[r2SCAN with the coupling to phonons] Zr₇N₈ (Fm3̄m), spin-orbit: if heavy: r2SCAN electronic specific heat coefficient γ, including any spin-orbit correction = 11.13 mJ/(mol K²)
[r2SCAN] Ba3Ir4Ge16 (I4/mmm): real part of the dielectric function at 633 nm = 3.5, ε2 at 633 nm = 18
[PBEsol with spin–orbit coupling] MgZrBi (P4/nmm): EPC constant λ = 0.10, proportion of the total e-ph coupling strength λ carried by the three lowest-lying branches = 20 %, Tc = 0.00 K, anisotropic Tc = 0.00 K, γ (with electron-phonon mass enhancement) = 1.9 mJ/(K² mol of formula units), spin-summed density of states at the Fermi energy = 0.24 per eV per atom
[r2SCAN] Ti₂Ni (I4/mmm): magnetic moment per atom = 0.00 Bohr magnetons per atom
[r2SCAN] CaLa2Al2 (Cmmm): Ca-site Vzz = -3.22 ×10²¹ V/m², calcium electric field gradient (EFG) asymmetry parameter = 0.03, modulus of the calcium nuclear quadrupole coupling e²Qq/h = 3.18 MHz, max. NQR freq. (Ca) = 0.681 MHz, La-site Vzz = 6.57 ×10²¹ V/m², lanthanum electric field gradient (EFG) asymmetry parameter = 0.12
[r2SCAN+rVV10] AgAlTeSe (Cc), at 300 K: grain-interior phonon thermal conductivity parallel to a at 100 nm grain size = 0.75 W m⁻¹ K⁻¹, intragrain lattice thermal conductivity along b for a grain size of 100 nm = 0.69 W m⁻¹ K⁻¹, c-axis κph within one 100 nm crystallite = 0.74 W m⁻¹ K⁻¹
[r2SCAN] Ca2GaSn4 (I4/mmm): NN Ca–Ga separation = 3.11 Å, minimum Sn–Sn interatomic distance = 3.11 Å
[HSE06] Ag₃SF₂ (C2/m), Br-on-S substitution (Br_S), 1 in 5: average DOS within approximately ±0.4 eV of the Fermi level = 0.162 states/eV per atom
[r2SCAN] Zr2CoZn3 (R-3m): worst-axis resistivity scaling figure of merit ρ0 × λ = 18.2 ×10⁻¹⁶ Ω m², transport spin polarisation = -9 %
[r2SCAN] Au₅Al(101̄0) surface (P6̄2m), 8.6 Å film: average DOS within approximately ±0.2 eV of the Fermi level = 0.304 states/eV per atom
[r2SCAN with HSE06 band edges] Li₂MgSi (P4̄3m), Cu-on-Mg substitution (Cu_Mg), site 3c at 0 0.5 0.5, in the growth that favours it most: defect formation energy at the valence band maximum (q = 0) = 0.74 eV, defect formation energy at the valence band maximum (q = -1) = 0.75 eV
[HSE06 with spin–orbit coupling] ScInSe₂ (R3̄m), free carriers (electrons): thermoelectric power (TEP) at 900 K with doping of 1e+20 per cubic centimetre = -326 uV/K, thermoelectric power (TEP) at 900 K with doping of 1e+21 per cubic centimetre = -163 uV/K